DFT results

[r2SCAN] La2Pd3AlSi4 (space group P-4m2), (112) surface, ending in Pd over Si: tensile surface stress averaged over directions = 1.2 N/m
[r2SCAN] monoclinic Au₅Mn₂ (space group C2/m), (100) surface, Au termination above Au and Mn: tensile surface stress averaged over directions = 0.5 N/m
[r2SCAN] YSc5N6 (space group C2/m), (10-1) surface, ending in YSc5N6 over YSc5N6: tensile surface stress averaged over directions = 3.1 N/m
[r2SCAN+U] Ba2W3O10 (space group C2/m), (100) surface, ending in half a plane of O over O: tensile surface stress averaged over directions = -0.2 N/m
[r2SCAN] tetragonal calcium iron arsenide (space group I4/mmm), (103) surface, Fe termination above As: tensile surface stress averaged over directions = 1.1 N/m
[r2SCAN] RuMo2S4 (space group P-1), (100) surface, ending in S over MoS: tensile surface stress averaged over directions = 0.1 N/m
[r2SCAN+rVV10] Na2Sn(OH)6 (space group R-3), (01-12) surface, ending in H over O and Na: tensile surface stress averaged over directions = 0.3 N/m
[r2SCAN] CaSn (space group Cmcm), (110) surface, ending in Ca over Sn: tensile surface stress averaged over directions = 0.1 N/m
[r2SCAN] beta-ZnP2 (space group P21/c), (110) surface, ending in 2 Zn over ZnP: tensile surface stress averaged over directions = -0.1 N/m
[r2SCAN+U] Ca2FeGaO5 (space group Pnma), (100) surface, ending in 2 O over O: tensile surface stress averaged over directions = -1.8 N/m
[r2SCAN+rVV10] cubic dysprosium monoantimonide (space group Fm3̄m), (110) surface, DySb termination above DySb: tensile surface stress averaged over directions = 1.2 N/m
[r2SCAN] Ta6Zn7 (space group R-3m), (10-11) surface, ending in half a plane of Zn over 2 Zn: tensile surface stress averaged over directions = 2.1 N/m
[r2SCAN] cubic Co₃Ga (space group Fm3̄m), (100) surface, half a layer of Co termination above CoGa: tensile surface stress averaged over directions = 1.6 N/m
[r2SCAN] hexagonal CuNd₃S₇Sn (space group P6₃), (101̄0) surface, S termination above S and Nd (remark: 4f levels left out): tensile surface stress averaged over directions = 1.0 N/m
[r2SCAN] cubic AuMnSn (space group F4̄3m), (100) surface, half a layer of Au termination above MnSn: tensile surface stress averaged over directions = 0.4 N/m
[r2SCAN] monoclinic N₃Sc₂Ti₂ (space group C2/m), (311̄) surface, Ti termination above Sc₂N₃: tensile surface stress averaged over directions = 2.4 N/m
[r2SCAN] α-ZrSi (space group Pnma), (001) surface, ending in ZrSi over ZrSi: tensile surface stress averaged over directions = 0.9 N/m
[r2SCAN+rVV10] triclinic C₁₁H₁₀Cl₂CuIN₂S₂ (space group P1̄), (010) surface, HCl termination above H: tensile surface stress averaged over directions = -0.1 N/m
[r2SCAN] Heusler Ni₂ScSn (space group Fm3̄m), (111) surface, half a layer of Sc termination above Ni: tensile surface stress averaged over directions = 2.3 N/m
[r2SCAN+U] monoclinic B₂CoO₁₆S₄ (space group P2₁/c), (102̄) surface, half a layer of O termination above half a layer of O and S: tensile surface stress averaged over directions = 0.4 N/m
[r2SCAN] orthorhombic AuCaGa (space group Pnma), (100) surface, Ca termination above Ga: tensile surface stress averaged over directions = 0.5 N/m
[r2SCAN+rVV10] AsSe2 (space group C2/m), (310) surface, ending in Se over Se and As: tensile surface stress averaged over directions = -0.4 N/m
[r2SCAN] AlB2-type manganese diboride, (101̄1) surface, B termination above Mn: tensile surface stress averaged over directions = 4.4 N/m
[r2SCAN] Sc3Ru2Sn (space group P4/mmm), (100) surface, ending in half a plane of Sc over Ru2Sn: tensile surface stress averaged over directions = 2.1 N/m
[r2SCAN] cubic Laves phase Al₂Tm, (100) surface, half a layer of Al termination above Tm: tensile surface stress averaged over directions = 1.7 N/m
[r2SCAN+rVV10] triclinic NaEu(C₂O₄)(SO₃)·3H₂O (space group P1̄), (110) surface, O (out of OH₂) termination above H, OS, O, 2 H (out of OH₂) and H: tensile surface stress averaged over directions = -0.3 N/m
[r2SCAN] tetragonal Ir₃Y₅ (space group P4/ncc), (001) surface, half a layer of Y termination above 4 Y: tensile surface stress averaged over directions = 0.2 N/m
[r2SCAN] orthorhombic NZr₄ (space group Cmce), (010) surface, Zr termination above Zr and N: tensile surface stress averaged over directions = 0.9 N/m
[r2SCAN] orthorhombic Ir₄Ta₃W (space group Pmmm), (112) surface, Ir4Ta3W termination above Ir4Ta3W: tensile surface stress averaged over directions = 3.9 N/m
[r2SCAN] Mn3AuN (space group Pm-3m), (111) surface, ending in half a plane of N over Mn3Au: tensile surface stress averaged over directions = 0.2 N/m
[r2SCAN+rVV10] KBiSe2 (space group R-3m), (10-11) surface, ending in half a plane of Bi over Se: tensile surface stress averaged over directions = 0.1 N/m
[r2SCAN] triclinic F₂Ge₂O₃ (space group P1̄), (110) surface, O termination above F (out of GeF), half a layer of F, Ge (out of GeF), Ge, O and O: tensile surface stress averaged over directions = -1.6 N/m